We ran HSE06 on intermetallic MnFeGa2 in No. 225 (keeping the MnFeAl2 lattice) and found that its density of states within about 0.2 eV of the Fermi level is 0.298 states/eV per atom, its spin polarisation near the Fermi level is -25.78 % and its largest spin moment on one atom is 3.976 μB.
When intermetallic IrAuCu2 in No. 160 is calculated with r2SCAN+rVV10, the density of states within about 0.2 eV of the Fermi level is 0.606 states/eV per atom and the mean Fermi velocity is 4.545 10⁵ m/s.